First-principles data

La2Pt4CuAl3 (space group P-4m2) was studied in r2SCAN, where its nearest-neighbour bond length d(Pt–Al) equals 2.50 Å, its nearest-neighbour bond length d(Pt–Cu) equals 2.58 Å and its nearest-neighbour bond length d(La–Pt) equals 3.21 Å.
Within r2SCAN+rVV10, La4N2TeSe2 (space group C2/m) is found to have a nearest-neighbour bond length d(La–N) of 2.22 Å, a nearest-neighbour bond length d(La–Se) of 3.19 Å and a nearest-neighbour bond length d(La–Te) of 3.24 Å.